HfSc$_2$Se$_4$ [#65] was studied in r²SCAN, where its r2SCAN electron-phonon resistivity at 300 K in the lowest-resistivity direction equals 45.11 micro-ohm cm, its ratio of the largest to the smallest principal resistivity calculated with r2SCAN equals 1.73, its ρ$_{ph}$(77 K) from Ziman's formula with r2SCAN equals 12.22 micro-ohm cm, its temperature coefficient of resistivity (TCR) due to electron-phonon scattering at 300 K, calculated with r2SCAN equals 0.349 % per K, its τ$_{Drude}$ (300 K, r2SCAN) equals 4.8 fs and its Drude plasma frequency calculated with r2SCAN equals 4.04 eV. Within r²SCAN, ordered HfGe$_{0.5}$Si$_{0.5}$Te [#115] is found to have a r2SCAN electron-phonon resistivity at 300 K in the lowest-resistivity direction of 11.60 micro-ohm cm, a ratio of the largest to the smallest principal resistivity calculated with r2SCAN of 17.50, a ρ$_{ph}$(77 K) from Ziman's formula with r2SCAN of 2.18 micro-ohm cm, a temperature coefficient of resistivity (TCR) due to electron-phonon scattering at 300 K, calculated with r2SCAN of 0.381 % per K, a τ$_{Drude}$ (300 K, r2SCAN) of 22.1 fs and a Drude plasma frequency calculated with r2SCAN of 3.61 eV.